Computed values

When monoclinic Mg$_2$GeS$_3$ (P2$_1$/m, monoclinic) is calculated with HSE06+D3, the volume of the conventional unit cell (12 atoms) is 210.0 Å³ and the volume per atom is 17.50 Å³.